Crystal; Symmetry; Method; Heat of formation [eV atom⁻¹]
PbBrF; P4/nmm; BEEF-vdW; -1.76